With r2SCAN+rVV10, we obtain for Tl2NpCl6 [P21/c] a total magnetic moment per atom of 0.33 Bohr magnetons per atom.
With HSE06 hybrid DFT, we obtain for orthorhombic InGaO3 [Pna21, orthorhombic] a total magnetic moment per atom of 0.00 Bohr magnetons per atom.
Calculations on trigonal YMn2O6 [P-31m, trigonal] with TPSS yield a total magnetic moment per atom of 0.56 Bohr magnetons per atom.
Calculations on rhombohedral BeO [R3m, rhombohedral] with r2SCAN meta-GGA yield a total magnetic moment per atom of 0.00 Bohr magnetons per atom.